First-principles data

Task: estimate the LAK result for AlSiO<sub>3</sub> [P-31m].
Answer: unit-cell volume 108.0 Å³ and number of formula units Z 2